DFT results

r2SCAN+rVV10 run on GaGeTe/HfSeS vdW heterojunction finished: interlayer binding energy per unit area = 13.35 meV/Å², interface spacing = 3.529 angstrom, interfacial dipole step ΔV = -0.14 eV
r2SCAN+rVV10 run on SnS/ZrNI vdW heterojunction finished: interlayer binding energy per unit area = 16.3 meV/Å², interface spacing = 3.59 angstrom, interfacial dipole step ΔV = 0.122 eV
r2SCAN+rVV10 run on GaGeTe/MoSi2N4 vdW heterojunction finished: interlayer binding energy per unit area = 16.58 meV/Å², interface spacing = 3.611 angstrom, interfacial dipole step ΔV = 0.04 eV
r2SCAN+rVV10 run on WSe2/MoS2 vdW heterojunction finished: interlayer binding energy per unit area = 17.7 meV/Å², interface spacing = 3.48 angstrom, interfacial dipole step ΔV = -0.0453 eV
r2SCAN+rVV10 run on MoSeTe/ZrSeS vdW heterojunction (remark: unreliable, as it has next to no gap) finished: interlayer binding energy per unit area = 15.66 meV/Å², interface spacing = 3.602 angstrom, interfacial dipole step ΔV = -0.215 eV
r2SCAN+rVV10 run on MoTe2/Sb2Te3 vdW heterojunction finished: interlayer binding energy per unit area = 16.4 meV/Å², interface spacing = 3.68 angstrom, interfacial dipole step ΔV = -0.0260 eV
r2SCAN+rVV10 run on SnS on In2Se3-tet finished: interlayer binding energy per unit area = 15.03 meV/Å², interface spacing = 3.415 angstrom, interfacial dipole step ΔV = 0.005 eV
r2SCAN+rVV10 run on Bi2Te2Se on In2Se3-tet finished: interlayer binding energy per unit area = 12.8 meV/Å², interface spacing = 3.57 angstrom, interfacial dipole step ΔV = 0.00102 eV
r2SCAN+rVV10 run on HfS2/GeSe vdW heterojunction (remark: unreliable, as it has next to no gap) finished: interlayer binding energy per unit area = 17.39 meV/Å², interface spacing = 3.231 angstrom, interfacial dipole step ΔV = 0.228 eV
r2SCAN+rVV10 run on Mo0.25W0.75Se2/ZrNI vdW heterojunction finished: interlayer binding energy per unit area = 16.2 meV/Å², interface spacing = 3.68 angstrom, interfacial dipole step ΔV = 0.0751 eV
r2SCAN+rVV10 run on Mo0.75W0.25Se2 on MoSSe finished: interlayer binding energy per unit area = 17.47 meV/Å², interface spacing = 3.545 angstrom, interfacial dipole step ΔV = 0.022 eV
r2SCAN+rVV10 run on MoSTe/MoSe2 vdW heterojunction finished: interlayer binding energy per unit area = 17.9 meV/Å², interface spacing = 3.73 angstrom, interfacial dipole step ΔV = -0.118 eV